Simulation summary

formula & space group & theory & remark & result \\
\hline
PrAgOSe & P4/nmm & r²SCAN & 4f levels left out & energy above the convex hull 0.0 meV per atom; calculated density 7.21 g/cm³ \\
CsCa2Cl5 & Immm & r2SCAN+rVV10 & - & energy above the convex hull 23 meV per atom; atomization energy per atom 4.18 eV per atom; calculated density 2.96 g/cm³ \\
Ac$_{2}$CuOsO$_{8}$ & P$\bar{1}$, no. 2 & r²SCAN & - & energy above the convex hull 46 meV per atom; atomization energy per atom 5.59 eV per atom; calculated density 8.33 g/cm³; ΔE$_{f}$ with SOC -2.107 eV per atom \\
Sr$_{7}$H$_{12}$Cl$_{2}$ & P$\bar{6}$, no. 174 & r²SCAN & - & energy above the convex hull 0.0 meV per atom; atomization energy per atom 3.06 eV per atom; calculated density 3.42 g/cm³ \\
Y$_{2}$Se$_{2}$S & Cmcm, no. 63 & r²SCAN & - & energy above the convex hull 13 meV per atom; atomization energy per atom 5.51 eV per atom; calculated density 4.94 g/cm³ \\
C$_{8}$H$_{12}$N$_{2}$O$_{3}$ & P2$_{1}$, no. 4 & r2SCAN+rVV10 & - & energy above the convex hull 180 meV per atom; atomization energy per atom 4.64 eV per atom; calculated density 1.62 g/cm³ \\
CsHgAsO$_{4}$ & P$\bar{1}$, no. 2 & r²SCAN & - & energy above the convex hull 0.0 meV per atom; atomization energy per atom 3.52 eV per atom; calculated density 5.68 g/cm³; ΔE$_{f}$ with SOC -1.324 eV per atom \\
Mg$_{30}$CoSnO$_{32}$ & P4/mmm, no. 123 & r2SCAN+U & - & energy above the convex hull 71 meV per atom; calculated density 3.84 g/cm³; ΔE$_{f}$ with SOC -2.879 eV per atom \\